Calculated properties

monoclinic double perovskite CrSr₂SbO₆ [C2/m] / r²SCAN+U / magnetic moment per atom 0.0 μ_B/atom
ZnBa [Pm3̄m], (111) surface / GGA-PBE / γ_surf 0.5 J/m²
GaSb(PO4)2 [P1] / G0W0 from r²SCAN (with r²SCAN's spin-orbit coupling added) / calculated minimum direct band gap (G0W0+SOC) 7.09 eV / calculated E_g,dir − E_g (G0W0+SOC) 0.30 eV
Ca3SbN [P63/mmc] / r²SCAN / density 3.67 g/cm³ / energy above the lowest-energy combination of other phases 11 meV atom⁻¹ / energy of cohesion 4.00 eV per atom